Calculated properties

Calculations on Mo4Al2O9 [P-3c1] with r2SCAN+U yield a unit cell volume (30 atoms) of 322.5 Å³.